Simulation summary

Q: What does r²SCAN+rVV10 give for Ba4PdSeBr2 (No. 10)?
A: The spontaneous magnetization is 0.060 T and the spin polarisation P(E_F) is 35 %.

Task: estimate the r²SCAN result for SrPdAuIn2 (No. 129).
Answer: atomic volume 24.3 Å³/atom

Task: estimate the r²SCAN result for Zr3CoC (No. 63).
Answer: EFG tensor eigenvalue V_zz for Co -5.89 ×10²¹ V/m², η of the EFG at Co 0.89, magnitude of e²qQ/h at the Co site 59.8 MHz, highest Co NQR frequency 11.7 MHz, EFG tensor eigenvalue V_zz for C 0.41 ×10²¹ V/m² and η of the EFG at C 0.29

Q: What does r²SCAN shifted to the HSE06 gap give for CsRbRe2O8 (R-3m)?
A: The RI (long-wavelength limit) is 1.77, the electronic part of the relative permittivity (ε_el) is 3.13, the index of refraction at 589 nm is 1.80, the long-wavelength refractive-index anisotropy is 0.008, the birefringence at a wavelength of 589 nm is 0.009 and the V_d is 34.

Task: estimate the r²SCAN result for Sc3Zn4Ge2 (P-62m).
Answer: Sc 3d PDOS at E_F (states/eV/Sc atom) 0.81, Zn 3d PDOS at E_F (states/eV/Zn atom) 0.011, Ge 4s PDOS at E_F (states/eV/Ge atom) 0.010 and Ge 4p PDOS at E_F (states/eV/Ge atom) 0.13

Q: What does r²SCAN give for Ti3InC2 (No. 194)?
A: The bulk modulus B is 161 GPa.

Task: estimate the HSE result for Ca2Ti2SnO8 (C2/m).
Answer: atomic volume 12.9 Å³/atom

Task: estimate the GGA-PBEsol result for Sc4FePt (P4/mmm).
Answer: average DOS within approximately ±0.2 eV of the Fermi level 0.955 states/eV per atom

Q: What does r²SCAN give for LaPtGe2Sn (No. 107)?
A: The density ρ is 8.959 g cm⁻³, the average distance from each atom to its closest neighbor is 2.704 Å, the a-axis lattice constant is 4.679 Å, the lattice constant c is 10.13 Å and the average Sn-site bond length (5 nearest neighbors) is 2.764 Å.

Task: estimate the r²SCAN+rVV10 result for cubic AlP(110) covered by cubic LaPd3(100) (remark: this method failed a lab check: work of separation).
Answer: work of separation per unit area 2.53 J/m²

Task: estimate the r²SCAN result for HfTiAs2 (P-3m1).
Answer: plasma frequency 2.66 eV, root-mean-square Fermi velocity 3.65 ×10⁵ m/s, product of electrical resistivity ρ and carrier mean free path λ 27.3 ×10⁻¹⁶ Ω m², lowest Drude plasma frequency 2.01 eV, largest principal plasma frequency 2.93 eV and ρλ product along the best axis 23.0 ×10⁻¹⁶ Ω m²

Q: What does HSE give for Cl_S in Sr4SeS3 (No. 12) (crystallographic site 2d, (x, y, z) = (0, 0.5, 0.5))?
A: The ε(0/1+) − E_v is 3.22 eV and the E_c − ε(0/1+) is 0.05 eV.